DFT results

1. BaLa2Ti3O10 [Cmcm]: DFT-r2SCAN effective mass of electrons 0.73 mₑ
2. SrCa2MnBr8 [P2/m]: r²SCAN+U+rVV10 effective mass of electrons 4.60 mₑ
3. Zn2MnO4 [P4322]: r²SCAN+U effective mass of electrons 5.10 mₑ
4. Bi₂Si₂O₇ [C2/m]: mBJ effective mass of electrons 0.81 mₑ
5. In₂AlN₃ [P3m1], [0001] axis strained uniaxially by +0.5%: LAK effective mass of electrons 0.13 mₑ
6. thallium selenite [C2/m]: r²SCAN+rVV10 effective mass of electrons 0.60 mₑ
7. GdV2O4 [C2]: r²SCAN+U effective mass of electrons 7.90 mₑ
8. TlMnICl₂ [P2₁/m]: r²SCAN+U+rVV10 effective mass of electrons 1.00 mₑ
9. KIrTe₂ [P6₃/mmc]: DFT-PBEsol effective mass of electrons 0.24 mₑ
10. KBaBiWO₆ [F-43m]: r²SCAN+rVV10 effective mass of electrons 1.08 mₑ
11. Cs₂LuScS₄ [P-3m1]: r²SCAN+rVV10 effective mass of electrons 0.65 mₑ
12. BaSr₂CaS₄ [Cmmm], -2% (001) biaxial strain: DFT-HSE06 (remark: doubtful) effective mass of electrons 0.41 mₑ
13. Na₂BeSiSe₄ [C2/c]: r²SCAN, without spin-orbit coupling, over all directions effective mass of electrons 0.65 mₑ
14. Na₅HfAs₃ [P2₁/c]: DFT-r2SCAN effective mass of electrons 5.50 mₑ
15. Sr6Sb2AsP [P21/c]: r²SCAN+rVV10 effective mass of electrons 0.25 mₑ
16. ordered ZrSe₁.₅S₀.₅ [Pmn2₁]: r²SCAN+rVV10 effective mass of electrons 0.81 mₑ
17. C₂Cl₄N₃P [Cmcm], -0.5% (001) biaxial strain: rVV10 (remark: doubtful) effective mass of electrons 3.53 mₑ
18. CdBH₅ [C2/c], in the ZnBH₅ lattice: DFT-HSE06 effective mass of electrons 0.60 mₑ
19. CaY₂HfO₆ [R3]: DFT-r2SCAN effective mass of electrons 0.61 mₑ
20. BeMg₃SeTeS₂ [Cm]: DFT-r2SCAN effective mass of electrons 0.29 mₑ
21. Fe2ScCl8 [Cm]: r²SCAN+U+rVV10 effective mass of electrons 18.00 mₑ
22. K₄YAc₃O₈ [R-3m]: DFT-r2SCAN effective mass of electrons 0.45 mₑ
23. lithium ytterbium sulfide [R-3m]: DFT-HSE06 effective mass of electrons 0.42 mₑ
24. LiNdTiO₄ [P4/nmm]: DFT-r2SCAN effective mass of electrons 0.92 mₑ
25. Hg₃MoN₄ [Pmn2₁]: DFT-PBEsol effective mass of electrons 1.20 mₑ
26. NaCa2CrCl8 [P2/m]: r²SCAN+U+rVV10 effective mass of electrons 21.00 mₑ
27. LiTl₂AsBr₆ [R-3]: r²SCAN+rVV10 effective mass of electrons 0.68 mₑ
28. NaAcPb2S4 [I4/mmm]: DFT-PBEsol effective mass of electrons 0.16 mₑ
29. Fr₂Al₂As₂O₇ [Imm2]: DFT-r2SCAN effective mass of electrons 0.88 mₑ
30. MgGa₂SnN₄ [I-42m]: r²SCAN+D3(BJ)-ATM effective mass of electrons 0.16 mₑ
31. Mg₄CdSnS₆ [P2/m]: TASK effective mass of electrons 0.39 mₑ
32. gallium(III) sulfide [I4₁md], [001] axis strained uniaxially by -2%: mTASK effective mass of electrons 0.69 mₑ